Calculated properties

With LAK, we obtain for CoGa2 [P4/mmm] a volume of 15.3 Å³/atom.
With r2SCAN+rVV10, we obtain for C<sub>28</sub>H<sub>24</sub>CoN<sub>18</sub> [P-1, No. 2] a magnetisation μ<sub>0M</sub> of 0.050 T.
With r2SCAN+rVV10, we obtain for CrSeS [P-3m1] a principal EFG component V<sub>zz</sub> at the Cr site of -4.39 ×10²¹ V/m², an asymmetry parameter of the electric field gradient at Cr of 0.78, a magnitude of the Cr quadrupole coupling constant of 15.9 MHz, a highest Cr NQR frequency of 8.72 MHz, a principal EFG component V<sub>zz</sub> at the Se site of -13.6 ×10²¹ V/m² and an asymmetry parameter of the electric field gradient at Se of 0.14.
With r2SCAN + spin-orbit coupling, we obtain for Sc2TeO6 [P42/mnm] an E<sub>g</sub> (r2SCAN+SOC) of 3.10 eV.
Calculations on AlTa3 [Immm] with MACE-MPA-0 (machine-learned potential) yield a volume of 17.4 Å³/atom.
Calculations on the (3 1 -2) alpha-carbon tetrafluoride surface with r2SCAN+rVV10 yield a specific surface energy of 0.10 J m-2.
With r2SCAN + spin-orbit coupling, we obtain for electrons in the conduction band of holmium oxysulfide (Ho<sub>2</sub>O<sub>2</sub>S) [P-3m1, No. 164] a S at carrier concentration 1e+18 cm⁻³ and T = 900 K of -653 uV/K, a S at carrier concentration 1e+19 cm⁻³ and T = 900 K of -455 uV/K, a S at carrier concentration 1e+20 cm⁻³ and T = 900 K of -263 uV/K and a S at carrier concentration 1e+21 cm⁻³ and T = 900 K of -110 uV/K.
With HSE06, we obtain for Na2Sc2VO6 [C2/m] a calculated lowest direct bandgap of 3.12 eV.
Calculations on a SrNb<sub>2</sub>O<sub>6</sub>(101)/InGaN<sub>2</sub>(110) [wurtzite (10-10)] junction with r2SCAN+rVV10 with HSE06 band edges yield a hole barrier from SrNb<sub>2</sub>O<sub>6</sub> into InGaN<sub>2</sub> of -2.45 eV and an electron barrier from InGaN<sub>2</sub> into SrNb<sub>2</sub>O<sub>6</sub> of 0.46 eV.
Calculations on CdSb<sub>2</sub>H<sub>4</sub>F<sub>16</sub> [P-1, No. 2] with r2SCAN+rVV10 yield an electron density-of-states effective mass of 0.76 m₀, an effective density of states in the conduction band at 300 K of 1.7e+19 cm⁻³, an energy difference between the first and second conduction bands of 1.10 eV, a valence-band hole effective mass of 8.3 m₀, a hole DOS mass m<sub>dh</sub> of 9.1 m₀ and a N<sub>V</sub> (300 K) of 6.9e+20 cm⁻³.
Calculations on Sr2MgBiSb [Cmc21] with r2SCAN+rVV10 yield a Sr RMS displacement per axis at 0 K of 0.048 Å, a Mg RMS displacement per axis at 0 K of 0.062 Å, a Bi RMS displacement per axis at 0 K of 0.039 Å and a Sb RMS displacement per axis at 0 K of 0.040 Å.
With r2SCAN, we obtain for Ru<sub>3</sub>W [P6<sub>3</sub>/mmc, No. 194] a modulus of rigidity (G) of 173 GPa, an E of 443 GPa, a Poisson's ratio ν of 0.28, a crystal density of 14.4 g/cc, a bulk modulus B of 335 GPa and a universal anisotropy index (5G_V/G<sub>R</sub> + K<sub>V</sub>/K<sub>R</sub> − 6) of 0.04.
With r2SCAN+rVV10, we obtain for the Ga<sub>3</sub>PO<sub>7</sub>(11-20)/Tm<sub>2</sub>O<sub>2</sub>S(0001) interface a work per unit area to separate the interface into two free surfaces of 1.79 J m-2 and a shortest film–substrate distance of 1.83 Å.
With r2SCAN+rVV10, we obtain for a (110)-oriented surface of KBiP2S7 [#14] (S termination above S, from the bulk band edges) a VBM depth below vacuum of 6.23 eV.
With r2SCAN, we obtain for Ba2Ag3Al4Ge [P-4m2] a colour parameter L* of 80, an a* coordinate in CIELAB color space of 4, a yellowness (b*) of 7 and a C*<sub>ab</sub> of 8.
With HSE06, we obtain for TiVMoCo [F-43m] a calculated band gap E<sub>g</sub> of 0.00 eV.